First-principles data

compound  space group  method  result  measured
Sc2MgSnC  P4/mmm  r2SCAN  E above hull 0.0 meV/atom; cohesive energy 4.80 eV atom⁻¹; D(EF) 0.09 per eV per atom; bare electronic specific heat coefficient γ 1.10 mJ/(mol K²); calculated density 4.50 g/cm³; DFT+SOC formation energy -0.675 eV atom⁻¹  -
PdPt8B5  C2/m  r2SCAN  E above hull 70 meV/atom; cohesive energy 5.96 eV atom⁻¹; D(EF) 0.18 per eV per atom; bare electronic specific heat coefficient γ 6.0 mJ/(mol K²); calculated density 15.88 g/cm³; DFT+SOC formation energy -0.180 eV atom⁻¹  -
BaAg2Al2  I4/mmm  r2SCAN  E above hull 88 meV/atom; cohesive energy 3.21 eV atom⁻¹; D(EF) 0.53 per eV per atom; bare electronic specific heat coefficient γ 6.25 mJ/(mol K²); calculated density 5.65 g/cm³  -
Nb6MoSn  Pm-3  r2SCAN  E above hull 23 meV/atom; cohesive energy 6.07 eV atom⁻¹; D(EF) 0.63 per eV per atom; bare electronic specific heat coefficient γ 11.92 mJ/(mol K²); calculated density 8.85 g/cm³; DFT+SOC formation energy -0.131 eV atom⁻¹  -
CoNi5Zn6  Cmmm  r2SCAN  E above hull 26 meV/atom; cohesive energy 3.27 eV atom⁻¹; D(EF) 0.30 per eV per atom; bare electronic specific heat coefficient γ 8.5 mJ/(mol K²); calculated density 8.88 g/cm³  -
MgRhPt3  Cmcm  r2SCAN  E above hull 87 meV/atom; cohesive energy 5.25 eV atom⁻¹; D(EF) 0.73 per eV per atom; bare electronic specific heat coefficient γ 8.55 mJ/(mol K²); calculated density 15.84 g/cm³; DFT+SOC formation energy -0.399 eV atom⁻¹  -
TaRhGa  P-6m2  r2SCAN  E above hull 60 meV/atom; cohesive energy 5.95 eV atom⁻¹; D(EF) 0.39 per eV per atom; bare electronic specific heat coefficient γ 2.73 mJ/(mol K²); calculated density 12.9 g/cm³; DFT+SOC formation energy -0.539 eV atom⁻¹  -
Cs3KMg2F9  P-3m1  r2SCAN  E above hull 51 meV/atom; cohesive energy 4.06 eV atom⁻¹; D(EF) 0.79 per eV per atom; bare electronic specific heat coefficient γ 28.1 mJ/(mol K²); calculated density 4.29 g/cm³  -
HfPd5Au6  Immm  r2SCAN  E above hull 57 meV/atom; cohesive energy 4.27 eV atom⁻¹; D(EF) 0.38 per eV per atom; bare electronic specific heat coefficient γ 10.8 mJ/(mol K²); calculated density 15.87 g/cm³; DFT+SOC formation energy -0.329 eV atom⁻¹  -
Na5Au3  I4/mcm  r2SCAN  E above hull 27 meV/atom; cohesive energy 2.24 eV atom⁻¹; D(EF) 0.29 per eV per atom; bare electronic specific heat coefficient γ 5.52 mJ/(mol K²); calculated density 6.36 g/cm³; DFT+SOC formation energy -0.265 eV atom⁻¹  -
ZrBeHg  Cmcm  r2SCAN  E above hull 0.0 meV/atom; cohesive energy 3.56 eV atom⁻¹; D(EF) 0.37 per eV per atom; bare electronic specific heat coefficient γ 2.64 mJ/(mol K²); calculated density 9.66 g/cm³; DFT+SOC formation energy -0.284 eV atom⁻¹  -
MnRh3H4  Pm-3m  r2SCAN  E above hull 0.0 meV/atom; cohesive energy 3.75 eV atom⁻¹; D(EF) 0.24 per eV per atom; bare electronic specific heat coefficient γ 4.48 mJ/(mol K²); calculated density 9.45 g/cm³  -
NiRhCu4  P4/mmm  r2SCAN  E above hull 58 meV/atom; cohesive energy 4.22 eV atom⁻¹; D(EF) 0.63 per eV per atom; bare electronic specific heat coefficient γ 8.94 mJ/(mol K²); calculated density 9.80 g/cm³  -
KCa(CO3)2  C2/c  r2SCAN  E above hull 61 meV/atom; cohesive energy 5.47 eV atom⁻¹; D(EF) 0.34 per eV per atom; bare electronic specific heat coefficient γ 8.1 mJ/(mol K²); calculated density 2.42 g/cm³  -
V12ZnGe3  Pmmm  r2SCAN  E above hull 19 meV/atom; cohesive energy 4.61 eV atom⁻¹; D(EF) 1.01 per eV per atom; bare electronic specific heat coefficient γ 37.9 mJ/(mol K²); calculated density 6.89 g/cm³  -
Nb4InC2Sb  P-6m2  r2SCAN  E above hull 48 meV/atom; cohesive energy 6.22 eV atom⁻¹; D(EF) 0.36 per eV per atom; bare electronic specific heat coefficient γ 6.80 mJ/(mol K²); calculated density 8.26 g/cm³; DFT+SOC formation energy -0.488 eV atom⁻¹  -
Sr2IrIn8  P4/mmm  r2SCAN  E above hull 57 meV/atom; cohesive energy 3.11 eV atom⁻¹; D(EF) 0.40 per eV per atom; bare electronic specific heat coefficient γ 10.3 mJ/(mol K²); calculated density 7.56 g/cm³; DFT+SOC formation energy -0.397 eV atom⁻¹  -
ordered Ba1.5Sr3.5Ga2  C2/m  r2SCAN  E above hull 75 meV/atom; cohesive energy 2.37 eV atom⁻¹; D(EF) 0.70 per eV per atom; bare electronic specific heat coefficient γ 11.55 mJ/(mol K²); calculated density 3.76 g/cm³  -
LaY2Pd2Al7  R-3m  r2SCAN  E above hull 0.0 meV/atom; cohesive energy 4.54 eV atom⁻¹; D(EF) 0.44 per eV per atom; bare electronic specific heat coefficient γ 12.6 mJ/(mol K²); calculated density 5.13 g/cm³  -
Mg12In6Ga  R-3  r2SCAN  E above hull 94 meV/atom; cohesive energy 2.03 eV atom⁻¹; D(EF) 0.41 per eV per atom; bare electronic specific heat coefficient γ 18.4 mJ/(mol K²); calculated density 4.00 g/cm³  -
TaNb6W3  P21/m  r2SCAN  E above hull 30 meV/atom; cohesive energy 7.06 eV atom⁻¹; D(EF) 0.95 per eV per atom; bare electronic specific heat coefficient γ 22.3 mJ/(mol K²); calculated density 12.4 g/cm³; DFT+SOC formation energy -0.009 eV atom⁻¹  -
Sc3CBi  Pm-3m  r2SCAN  E above hull 0.0 meV/atom; cohesive energy 5.16 eV atom⁻¹; D(EF) 0.63 per eV per atom; bare electronic specific heat coefficient γ 7.45 mJ/(mol K²); calculated density 6.23 g/cm³; DFT+SOC formation energy -0.743 eV atom⁻¹  -
ZrPd6Al  P4/mmm  r2SCAN  E above hull 0.0 meV/atom; cohesive energy 4.99 eV atom⁻¹; D(EF) 0.28 per eV per atom; bare electronic specific heat coefficient γ 5.28 mJ/(mol K²); calculated density 10.3 g/cm³  -
V3O7  I4/mmm  r2SCAN+U  E above hull 9 meV/atom; D(EF) 0.07 per eV per atom; bare electronic specific heat coefficient γ 1.6 mJ/(mol K²); calculated density 3.78 g/cm³  V3O7 (C2/c): density 3.58 g/cm³
SnBi2Te  P4/nmm  r2SCAN+rVV10  E above hull 44 meV/atom; cohesive energy 2.86 eV atom⁻¹; D(EF) 0.14 per eV per atom; bare electronic specific heat coefficient γ 1.32 mJ/(mol K²); calculated density 8.31 g/cm³; DFT+SOC formation energy -0.085 eV atom⁻¹  -
Zr8C4N3  C2/m  r2SCAN  E above hull 21 meV/atom; cohesive energy 7.41 eV atom⁻¹; D(EF) 0.24 per eV per atom; bare electronic specific heat coefficient γ 8.5 mJ/(mol K²); calculated density 6.73 g/cm³  -
WNi2Rh3  Cmmm  r2SCAN  E above hull 68 meV/atom; cohesive energy 5.72 eV atom⁻¹; D(EF) 0.78 per eV per atom; bare electronic specific heat coefficient γ 10.98 mJ/(mol K²); calculated density 12.93 g/cm³; DFT+SOC formation energy -0.113 eV atom⁻¹  -
Ti3Rh2IrGa3  P-62m  r2SCAN  E above hull 44 meV/atom; cohesive energy 5.31 eV atom⁻¹; D(EF) 0.26 per eV per atom; bare electronic specific heat coefficient γ 5.58 mJ/(mol K²); calculated density 9.30 g/cm³; DFT+SOC formation energy -0.795 eV atom⁻¹  -
Pd8Pt2Zn  C2/m  r2SCAN  E above hull 7 meV/atom; cohesive energy 4.30 eV atom⁻¹; D(EF) 1.33 per eV per atom; bare electronic specific heat coefficient γ 34.5 mJ/(mol K²); calculated density 13.32 g/cm³; DFT+SOC formation energy -0.151 eV atom⁻¹  -
PdPtAuZn  F-43m  r2SCAN  E above hull 88 meV/atom; cohesive energy 3.96 eV atom⁻¹; D(EF) 0.28 per eV per atom; bare electronic specific heat coefficient γ 2.64 mJ/(mol K²); calculated density 15.24 g/cm³; DFT+SOC formation energy -0.285 eV atom⁻¹  -
Hg3Te2S  Imm2  r2SCAN+rVV10  E above hull 29 meV/atom; cohesive energy 1.88 eV atom⁻¹; D(EF) 0.006 per eV per atom; bare electronic specific heat coefficient γ 0.084 mJ/(mol K²); calculated density 7.83 g/cm³; DFT+SOC formation energy -0.174 eV atom⁻¹  -
YHf2NiCu2Al3  Amm2  r2SCAN  E above hull 40 meV/atom; cohesive energy 4.96 eV atom⁻¹; D(EF) 0.58 per eV per atom; bare electronic specific heat coefficient γ 12.24 mJ/(mol K²); calculated density 7.86 g/cm³; DFT+SOC formation energy -0.506 eV atom⁻¹  -